{"formula": "VSn2", "sg": "P6_422", "xc": "PW91", "net magnetic moment [μB/formula unit]": 0.49}
{"formula": "CuCo3PtCrS8", "sg": "Cm", "xc": "r2SCAN meta-GGA", "magnetic moment [μB per formula unit]": 0.00}
{"formula": "InTaS2", "sg": "R-3m", "xc": "r2SCAN meta-GGA", "net magnetic moment [μB/formula unit]": 0.00}
{"formula": "cubic CaRuO3", "sg": "Pm-3m", "xc": "PBEsol+SOC", "remark": "another spin order may be lower", "magnetic moment [μB/formula unit]": 1.37}
{"formula": "BaSrCu2Cr2As4", "sg": "C222", "xc": "r2SCAN meta-GGA", "remark": "another spin order may be lower", "net moment per formula unit [μB]": 6.0}
{"formula": "NaVGe3O8", "sg": "P-1", "xc": "r2SCAN meta-GGA", "net magnetic moment per formula unit [μB]": 0.00}
{"formula": "MnNi", "sg": "P4/mmm", "xc": "r2SCAN0", "net moment [μB per formula unit]": 5.0}
{"formula": "MoFe3B4", "sg": "Pm", "xc": "r2SCAN meta-GGA", "net moment [μB per formula unit]": 7.21}
{"formula": "HgThTe2", "sg": "Fm-3m", "xc": "r2SCAN+rVV10", "net moment per formula unit [μB]": 0.00}
{"formula": "Ca3As2S6", "sg": "P-1", "xc": "optB86b-vdW", "net magnetic moment [μB/formula unit]": 0.00}
{"formula": "Ca2Fe2O5", "sg": "Pnma", "xc": "r2SCAN+U", "net magnetic moment [μB/formula unit]": 0.00}
{"formula": "Ge5Se6", "sg": "C2/m", "xc": "r2SCAN+rVV10", "net magnetic moment per formula unit [μB]": 0.00}
{"formula": "Na2AgAlSb2", "sg": "P-4m2", "xc": "GGA-PBEsol", "net magnetic moment [μB/formula unit]": 0.00}
{"formula": "SrRh5Si3", "sg": "Cmcm", "xc": "r2SCAN meta-GGA", "net magnetic moment [μB per formula unit]": 0.00}
{"formula": "Ba2VO4", "sg": "I4/mmm", "xc": "r2SCAN+U", "magnetic moment [μB per formula unit]": 0.00}
{"formula": "CaSm2O4", "sg": "Pbam", "xc": "r2SCANh", "remark": "4f moments left out", "magnetic moment [μB/formula unit]": 0.00}
{"formula": "Sc2AuGe", "sg": "Fm-3m", "xc": "GGA-PBE", "magnetic moment [μB/formula unit]": 0.46}
{"formula": "LiTiPtIn", "sg": "F-43m", "xc": "optB86b-vdW", "total spin moment [μB/formula unit]": 0.00}
{"formula": "CuVF3", "sg": "F-43m", "xc": "r2SCAN+U", "total magnetic moment [μB per formula unit]": 2.5}
{"formula": "CaGaGe", "sg": "P3m1", "xc": "rev-vdW-DF2", "total magnetic moment per formula unit [μB]": 0.00}
{"formula": "Y2Ni4Ga3Sn", "sg": "P-4m2", "xc": "r2SCAN meta-GGA", "total spin moment per formula unit [μB]": 0.68}
{"formula": "Y2MgO4", "sg": "P-3m1", "xc": "r2SCAN meta-GGA", "magnetic moment [μB/formula unit]": 0.00}
{"formula": "Li2HgSiTe4", "sg": "I-42m", "xc": "r2SCAN+rVV10", "magnetic moment [μB/formula unit]": 0.00}
{"formula": "MoCoSi", "sg": "F-43m", "xc": "GGA-PBE", "magnetic moment [μB/formula unit]": 0.19}
{"formula": "CaPt3Al2", "sg": "P6/mmm", "xc": "r2SCAN meta-GGA", "total magnetic moment [μB per formula unit]": 0.00}
{"formula": "CoI2", "sg": "C2/m", "xc": "optB88-vdW", "remark": "doubtful: the cell's symmetry or starting geometry may have kept it from a lower structure", "magnetic moment per formula unit [μB]": 0.13}
{"formula": "PbMoCl6", "sg": "C2/c", "xc": "r2SCAN+U+rVV10", "net magnetic moment per formula unit [μB]": 0.00}
{"formula": "V4FeP", "sg": "I422", "xc": "r2SCAN meta-GGA", "magnetic moment [μB/formula unit]": 0.00}
{"formula": "Rh3In2Se2", "sg": "R-3m", "xc": "r2SCAN meta-GGA", "magnetic moment per formula unit [μB]": 0.00}
{"formula": "V5BSi3", "sg": "P6_3/mcm", "xc": "GGA-PBE", "magnetic moment [μB per formula unit]": 0.00}
{"formula": "SrO2", "sg": "I4/mmm", "xc": "rev-vdW-DF2", "net moment [μB per formula unit]": 0.00}
{"formula": "Co3Ni3GeSi5", "sg": "Pmm2", "xc": "TASK", "remark": "another spin order may be lower", "net moment [μB per formula unit]": 1.51}